compound  symmetry  theory  result
MAX-phase Ti₂AlN  -  r2SCAN  Drude plasma frequency 3.9 eV; root-mean-square Fermi velocity 0.41 ×10⁶ m/s; spin-summed density of states at the Fermi energy 0.46 per eV per atom; electron-phonon coupling parameter λep 0.28; λtr 0.29; median phonon energy weighted by α_tr²F(ω)/ω 35 meV
Nb₃Te₂  I4/mmm  PBEsol + spin-orbit coupling  Drude plasma frequency 4.1 eV; root-mean-square Fermi velocity 0.53 ×10⁶ m/s; spin-summed density of states at the Fermi energy 0.51 per eV per atom; electron-phonon coupling parameter λep 0.43; λtr 0.45; median phonon energy weighted by α_tr²F(ω)/ω 18 meV
TiGa₂  I4₁/amd  r2SCAN  Drude plasma frequency in the a direction 3.7 eV; plasma energy along the c axis 2.9 eV
CaAu  Cmcm  r2SCAN  Drude plasma frequency in the a direction 4.1 eV; ωp (E ∥ b) 4.4 eV; plasma energy along the c axis 6.0 eV